Mn<sub>3</sub>HgS<sub>4</sub> (Pmm2, no. 25); PBEsol (remark: not the ground state); net magnetic moment μ 1.9 μ_B/atom
Be2TiN2 (P-3m1); r2SCAN; net magnetic moment μ 0.0 μ_B/atom